Computed values

Task: estimate the r2SCAN meta-GGA result for cubic Y6PbGeC2 [Fm-3m, #225].
Answer: cell volume V (40 atoms) 918.2 Å³

Task: estimate the PET-OMat-S (machine-learned potential) result for monoclinic HfZr5N6 [P2/m, #10].
Answer: unit cell volume (Z = 1) 144.7 Å³

Q: What does r2SCAN meta-GGA give for trigonal Hf3TiSn2C2 [P3m1, #156]?
A: The unit cell volume (8 atoms) is 133.9 Å³.

Q: What does HSE06+D3 give for zinc-blende tin carbide [F-43m, #216]?
A: The volume of the conventional unit cell is 123.9 Å³, the number of formula units Z is 4 and the volume per atom is 15.49 Å³.

Task: estimate the r2SCAN meta-GGA result for tetragonal LiBeAs [P4/nmm, #129].
Answer: cell volume 86.52 Å³ and number of formula units Z 2

Q: What does r²SCAN+rVV10 give for orthorhombic Pb2MgSe3 [Pnma, #62]?
A: The unit-cell volume is 666.0 Å³ and the number of atoms in the cell is 24.

Q: What does r2SCAN meta-GGA give for orthorhombic Cu2ZnGeSe4 (copper zinc germanium selenide) [Fmm2, #42]?
A: The cell volume V (32 atoms) is 697.2 Å³ and the volume per atom is 21.79 Å³.

Q: What does r2SCAN meta-GGA give for orthorhombic Cd3ZnSe2Te2 [Cmm2, #35]?
A: The volume of the unit cell (16 atoms) is 483.8 Å³.

Task: estimate the PBE0 result for orthorhombic Ca3MgF8 [Immm, #71].
Answer: conventional cell volume 352.3 Å³ and number of atoms in the cell 24

Q: What does r2SCAN meta-GGA give for orthorhombic Ba2Ca2ZnCd [Amm2, #38]?
A: The unit cell volume is 494.0 Å³, the number of atoms in the cell is 12 and the volume per atom is 41.16 Å³.

Task: estimate the r2SCAN meta-GGA result for PrAcAl2O6 [R32].
Answer: volume of the conventional unit cell (hexagonal axes) 333.6 Å³ and number of formula units Z 3

Q: What does DFT (PBEsol) give for tetragonal Al2SiO5 [I4_1/amd, #141]?
A: The unit-cell volume is 321.3 Å³ and the number of formula units Z is 4.

Task: estimate the r2SCAN meta-GGA result for cubic ScMgCu4 [F-43m, #216].
Answer: unit cell volume (Z = 4) 343.2 Å³ and volume per atom 14.30 Å³

Task: estimate the r²SCAN+rVV10 result for trigonal In2SnSe3 [P-3m1, #164].
Answer: unit cell volume (Z = 1) 152.8 Å³

Q: What does DFT (PBEsol) give for rhombohedral Mg5S4Se [R3m, #160]?
A: The unit cell volume (hexagonal axes) is 696.5 Å³ and the number of formula units Z is 3.

Q: What does revTPSS give for cubic HfZrZn2 [Fm-3m, #225]?
A: The conventional cell volume (16 atoms) is 276.1 Å³.

Q: What does PBE+D3(BJ) give for monoclinic VSnSe4 [P2/m, #10]?
A: The unit cell volume is 134.4 Å³ and the number of formula units Z is 1.

Q: What does r2SCAN meta-GGA give for Ba2Pd15Ag2 [R-3m]?
A: The unit cell volume (hexagonal axes, Z = 3) is 1021 Å³ and the volume per atom is 17.91 Å³.

Q: What does PET-OMat-S (machine-learned potential) give for CsRb2MnO4 [I-4]?
A: The volume of the conventional unit cell (Z = 2) is 387.5 Å³.

Task: estimate the MACE-MPA-0 (machine-learned potential) result for monoclinic BaSiS3 [C2/m, #12].
Answer: conventional cell volume 535.7 Å³, number of formula units Z 4 and volume per atom 26.78 Å³

Q: What does r2SCAN meta-GGA give for rhombohedral Na3Ag3SbAs [R3m, #160]?
A: The volume of the unit cell (hexagonal axes, 24 atoms) is 589.5 Å³.

Q: What does PBE+D3(BJ) give for SnSiS2Te2 [Pm] (remark: doubtful)?
A: The volume of the unit cell (6 atoms) is 145.1 Å³.

Q: What does DFT (PBEsol) give for tetragonal Au4Al [I4/m, #87]?
A: The cell volume (10 atoms) is 165.3 Å³ and the volume per atom is 16.53 Å³.

Task: estimate the r²SCANh result for PdTi7Si16O48 [P1].
Answer: unit cell volume 836.6 Å³ and number of formula units Z 1

Task: estimate the r2SCAN meta-GGA result for cubic BaTaO3 [Pm-3m, #221].
Answer: cell volume V 68.70 Å³ and number of atoms in the cell 5

Q: What does r2SCAN meta-GGA give for monoclinic La5B2N6 [C2/m, #12]?
A: The cell volume is 405.1 Å³, the number of atoms in the cell is 26 and the volume per atom is 15.58 Å³.

Q: What does r2SCAN meta-GGA give for cubic La6CSb2 [Fm-3m, #225]?
A: The volume of the conventional unit cell (36 atoms) is 1054 Å³.

Task: estimate the r2SCAN meta-GGA result for rhombohedral Pb2Mg2S3Se [R-3m, #166].
Answer: cell volume (hexagonal axes) 544.0 Å³, number of formula units Z 3 and volume per atom 22.67 Å³

Q: What does DFT (PBEsol) give for cubic Ni3InC [Pm-3m, #221]?
A: The volume of the unit cell (5 atoms) is 55.80 Å³.

Task: estimate the PET-OMat-S (machine-learned potential) result for LiCoPO4 [R-3] (remark: not the ground state).
Answer: unit cell volume (hexagonal axes, Z = 6) 485.0 Å³

Q: What does r2SCAN meta-GGA give for epsilon-Au3In?
A: The unit cell volume (Z = 2) is 147.2 Å³ and the volume per atom is 18.40 Å³.

Task: estimate the r2SCAN meta-GGA result for orthorhombic RaBaO2 [Pmmn, #59].
Answer: unit-cell volume (Z = 2) 179.2 Å³